Calculated properties

Calculations on CaCo2O3 in Cmmm with PBEsol yield a unit cell volume of 133.9 Å³ and a number of formula units Z of 2. Calculations on BaPd2In2 in C2/m, No. 12 with r2SCAN yield a unit cell volume (Z = 2) of 252.5 Å³. Calculations on PtRuGeSi in Pmc2_1, No. 26 with SevenNet-0 (machine-learned potential) yield a unit cell volume (Z = 2) of 123.6 Å³ and a volume per atom of 15.45 Å³. With PBE, we obtain for vacancy-ordered double perovskite Cs2HfI6 a unit cell volume of 1727 Å³ and a number of atoms in the cell of 36. With PET-OMAD-S (machine-learned potential), we obtain for Ni6SiGe in I4/mmm a unit cell volume of 170.1 Å³, a number of formula units Z of 2 and a volume per atom of 10.63 Å³. Calculations on VW2CN2 in Amm2 with PET-OMAD-S (machine-learned potential) yield a unit cell volume (Z = 2) of 115.8 Å³ and a volume per atom of 9.646 Å³. With r2SCAN, we obtain for Ba2CoWO6 in Fm-3m, No. 225 a unit cell volume of 529.3 Å³ and a number of formula units Z of 4. Calculations on GdYBi in I4/mmm, No. 139 with HISS yield a unit cell volume (12 atoms) of 359.7 Å³.